Calculations on C6H4F2O (difluorophenol) [#19] with r2SCAN+rVV10 yield a distance to the next valence band of 0.00 eV.
Calculations on Bi3AsS6 [Cmc21] with r2SCAN+rVV10 yield a distance to the next valence band of 0.08 eV.
Calculations on C20H18B2N2O12 [#2] with r2SCAN+rVV10 yield a distance to the next valence band of 0.10 eV.
With DFT (r2SCAN), we obtain for ThTiO4 [I41/amd] a distance to the next valence band of 0.00 eV.
Calculations on Ge4TeSe3 [#160] with r2SCAN+rVV10 yield a distance to the next valence band of 0.21 eV.
Calculations on BeTe (beryllium telluride) [#216] with DFT (r2SCAN) yield a distance to the next valence band of 0.00 eV.
With DFT (r2SCAN), we obtain for Y2TiMoO8 [#82] a distance to the next valence band of 0.00 eV.
Calculations on LiCoC4O4 [#215] with DFT (r2SCAN) yield a distance to the next valence band of 0.00 eV.
Calculations on K2HoYTe4 [P2/m] with r2SCAN+rVV10 yield a distance to the next valence band of 0.00 eV.
Calculations on GaAlSe2 [#140] with DFT (r2SCAN) yield a distance to the next valence band of 0.67 eV.
With DFT (r2SCAN), we obtain for AgCu2TaS4 [#121] a distance to the next valence band of 0.00 eV.
With DFT (r2SCAN), we obtain for K2Ac2Ti3O10 [I4/mmm] a distance to the next valence band of 0.00 eV.
Calculations on PH2F3 [#36] with r2SCAN+rVV10 yield a distance to the next valence band of 0.45 eV.
Calculations on ZrTaN3 [Pnma] with DFT (r2SCAN) yield a distance to the next valence band of 0.59 eV.
With r2SCAN+rVV10, we obtain for Na3AcBi2Se6 [#12] a distance to the next valence band of 0.04 eV.
With r2SCAN+rVV10, we obtain for Ba2PI [#166] a distance to the next valence band of 0.00 eV.